Computed values

Crystal  Space group  Case  Theory  Result  experiment
La3V2N6  I4/mmm  -  DFT (r2SCAN)  density 6.58 g/cm³; energy above competing phases -140 meV/atom; cohesive energy 6.07 eV/atom; states at Fermi level 0.25 per eV per atom  -
Rb3Au3As2  R-3m  -  DFT-PBE  density 6.49 g/cm³; energy above competing phases -105 meV/atom; cohesive energy 2.67 eV/atom  -
CsLuS2  P63/mmc  -  DFT (r2SCAN)  density 5.56 g/cm³; cohesive energy 4.82 eV/atom  -
Li2InO2F  Pmmn  -  DFT (r2SCAN)  density 4.87 g/cm³; energy above competing phases 32 meV/atom; cohesive energy 4.34 eV/atom  -
Na(NH3)H  Cc  -  DFT (r2SCAN)  density 1.13 g/cm³; cohesive energy 2.81 eV/atom  -
W4ReSi3  I4/mcm  -  DFT (r2SCAN)  density 14.78 g/cm³; energy above competing phases 78 meV/atom; cohesive energy 6.82 eV/atom; states at Fermi level 0.64 per eV per atom  -
Nb2AuZn3  R-3m  -  DFT (r2SCAN)  density 10.32 g/cm³; cohesive energy 3.64 eV/atom; states at Fermi level 0.406 per eV per atom  -
Pb3TiO6  Pm  -  DFT (r2SCAN)  density 8.53 g/cm³; energy above competing phases 41 meV/atom; cohesive energy 4.80 eV/atom  -
Cu4TiS4  I-42m  -  DFT (r2SCAN)  density 4.47 g/cm³; energy above competing phases 86 meV/atom; cohesive energy 4.21 eV/atom  -
ThMg2Sn2  P-3m1  -  r2SCAN+rVV10  density 6.09 g/cm³; energy above competing phases 24 meV/atom; cohesive energy 3.81 eV/atom; states at Fermi level 0.05 per eV per atom  -
LiCeNi  Pnma  -  DFT (r2SCAN)  density 5.90 g/cm³; cohesive energy 3.49 eV/atom; states at Fermi level 1.092 per eV per atom  -
Rb2AgScCl6  Fm-3m  -  r2SCAN+rVV10  density 3.28 g/cm³; energy above competing phases 1 meV/atom; cohesive energy 3.81 eV/atom  -
MgTaNb  Cmme  -  DFT (r2SCAN)  density 8.71 g/cm³; cohesive energy 5.30 eV/atom; states at Fermi level 0.84 per eV per atom  -
Tl3AsSe3  R3m  -  r2SCAN+rVV10  density 7.63 g/cm³; energy above competing phases -24 meV/atom; cohesive energy 2.97 eV/atom  density 7.83 g/cm³
Sr2Yb7As6  R-3  -  DFT-PBE  density 7.39 g/cm³; energy above competing phases 65 meV/atom; cohesive energy 3.28 eV/atom; states at Fermi level 0.76 per eV per atom  -
InGeTe3  R-3  -  r2SCAN+rVV10  density 5.95 g/cm³; energy above competing phases -39 meV/atom; cohesive energy 3.11 eV/atom  -
SrFe12O19  P63/mmc  -  r2SCAN+U  density 5.07 g/cm³; energy above competing phases 1 meV/atom  density 5.09 g/cm³ (M-type hexaferrite, powder, X-ray density)
Rb2HfSb2  Ibam  -  DFT-PBE  density 4.47 g/cm³; energy above competing phases -1 meV/atom; cohesive energy 3.12 eV/atom  -
Gd4Pt3Bi4  P-43m  -  DFT (r2SCAN)  density 11.43 g/cm³; energy above competing phases 47 meV/atom; cohesive energy 4.91 eV/atom; states at Fermi level 0.08 per eV per atom  -
Lu5Si3B  P63/mcm  -  DFT (r2SCAN)  density 8.85 g/cm³; energy above competing phases 157 meV/atom; cohesive energy 5.27 eV/atom; states at Fermi level 0.67 per eV per atom  -
MnOs2O6  P321  -  DFT (r2SCAN)  density 9.07 g/cm³; cohesive energy 5.40 eV/atom; states at Fermi level 0.02 per eV per atom  -
ordered NaCaI1.5Br1.5  R3  -  BEEF-vdW  density 3.37 g/cm³  -
SiB2O5  Fdd2  non-spin-polarized  DFT-PBE  density 1.08 g/cm³; cohesive energy 6.58 eV/atom  -
Na4BeP2  R-3m  -  r2SCAN+rVV10  density 1.68 g/cm³; energy above competing phases 19 meV/atom; cohesive energy 2.71 eV/atom  -